First-principles data

r²SCAN+rVV10 run on orthorhombic La5Si2P2 in Cmce finished: 44 component of the elastic stiffness tensor in Voigt notation = 28.5 GPa, 55 component of the elastic stiffness tensor in Voigt notation = 35.3 GPa, 66 component of the elastic stiffness tensor in Voigt notation = 14.6 GPa